Task: estimate the r²SCAN result for the 99Ru Mössbauer spectrum of La3Ru2B2N3 (space group I4/mmm).
Answer: Ru isomer shift relative to Ru metal -0.03 mm/s, ruthenium nuclear quadrupole coupling e²Qq 0.70 mm/s, electric field gradient (EFG) V_zz at ruthenium nuclei 8.99 ×10²¹ V/m² and η of the EFG at Ru 0.00

Task: estimate the r²SCAN result for MnPdPtAl (space group F-43m).
Answer: E_f -0.82 eV/atom

Task: estimate the r2SCAN + spin-orbit coupling result for orthorhombic BaMnO2I (space group Cmcm).
Answer: μ_orb of Mn (spins ∥ b) -0.018 μ_B and μ_orb of I (spins ∥ b) 0.000 μ_B

Q: What does r2SCAN+rVV10 give for C22H4F8O2 (space group P-1)?
A: The stiffness matrix element C24 is 2.3 GPa, the stiffness matrix element C25 is -3.9 GPa, the stiffness matrix element C26 is -2.8 GPa, the stiffness matrix element C34 is 7.2 GPa, the stiffness matrix element C35 is 16.2 GPa and the stiffness matrix element C36 is -1.7 GPa.

Task: estimate the r2SCAN+rVV10 result for I-42d CuAlSe2(110) on F-43m ZnSe(110).
Answer: ideal work of adhesion 1.11 J m⁻², d_min across the interface 2.39 angstrom and potential energy step across the interfacial dipole layer 0.22 eV

Q: What does r²SCAN give for rhombohedral NaLuS2 (sodium lutetium sulfide) (space group R-3m)?
A: The single-axis rms displacement u_rms (Na, 298 K) is 0.126 angstrom, the single-axis rms displacement u_rms (Lu, 298 K) is 0.083 angstrom and the single-axis rms displacement u_rms (S, 298 K) is 0.086 angstrom.

Task: estimate the HSE result for orthorhombic InGa3P2Sb2 (space group Cmm2) (-1.5% [100] uniaxial strain).
Answer: calculated bandgap energy 0.47 eV

Task: estimate the r²SCAN result for tetragonal Ti2IrIn (space group P4/mmm).
Answer: size of the spin moment per titanium atom with spin-orbit interaction included 0.56 μ_B

Task: estimate the r²SCAN result for Hf4CuC3 (space group P63/mmc).
Answer: closest Hf–C contact distance 2.25 angstrom and closest Hf–Cu contact distance 2.77 angstrom

Task: estimate the HSE result for a vacant nitrogen site in AlN (aluminum nitride).
Answer: (2+/3+) thermodynamic transition level above the valence band edge 0.83 eV, (2+/3+) thermodynamic transition level below the conduction band edge 4.77 eV, (+/2+) thermodynamic transition level above the valence band edge 0.92 eV, (+/2+) thermodynamic transition level below the conduction band edge 4.68 eV, (0/+) thermodynamic transition level above the valence band edge 4.24 eV and (0/+) thermodynamic transition level below the conduction band edge 1.36 eV

Q: What does r2SCAN, from the optical spectrum give for orthorhombic Ir2HfSi (space group Cmcm)?
A: The ħω_p (Drude) is 3.34 eV.

Q: What does r²SCAN give for the (10-11) surface of Pd3Se2 (space group R32)?
A: The H adsorption energy (r2SCAN) is 0.21 eV, the ΔE_OOH* (r2SCAN) is 4.12 eV and the atomic hydrogen adsorption energy minus OOH adsorption energy from the r²SCAN meta-GGA is -3.91 eV.

Task: estimate the HSE06+D3 result for monoclinic Bi5Sb3S12 (space group Pm).
Answer: calculated bandgap energy 1.92 eV

Task: estimate the HSE result for Mg on Ge's site in MgGeN2 (space group I-42d) (remark: further charges may be stable).
Answer: (2−/−) thermodynamic transition level above the valence band edge 1.56 eV and (2−/−) thermodynamic transition level below the conduction band edge 2.40 eV

Task: estimate the r²SCAN result for cubic Rb2TlRhF6 (space group Fm-3m).
Answer: electric field gradient (EFG) V_zz at rubidium nuclei 0.00 ×10²¹ V/m², electric field gradient (EFG) V_zz at thallium nuclei 0.00 ×10²¹ V/m², electric field gradient (EFG) V_zz at rhodium nuclei 0.00 ×10²¹ V/m², electric field gradient (EFG) V_zz at fluorine nuclei 13.8 ×10²¹ V/m² and η of the EFG at F 0.00

Task: estimate the r²SCAN result for tetragonal BaAu2O4 (space group I41/a) (+2.4% [001] uniaxial strain).
Answer: mean strain normal to the load axis -1.015 %